First-principles data

[r²SCAN] Li2B2Se5 (space group Cmme): volumetric mass density = 3.33 g/cc, signed distance to the hull of all other phases (positive above) = 23 meV/atom, cohesive energy per atom = 3.72 eV per atom
[r²SCAN] N5 U4 Zr1 (space group I4/m, No. 87): volumetric mass density = 13.15 g/cc, cohesive energy per atom = 6.74 eV per atom, electronic DOS g(EF) = 0.82 per eV per atom
[r²SCAN] ordered Cs0.5Rb0.5S4 (space group C2, No. 5): volumetric mass density = 2.13 g/cc, signed distance to the hull of all other phases (positive above) = 62 meV/atom, cohesive energy per atom = 2.96 eV per atom
[r²SCAN+U] KPdMoF6 (space group P4/nmm): volumetric mass density = 3.95 g/cc, signed distance to the hull of all other phases (positive above) = 157 meV/atom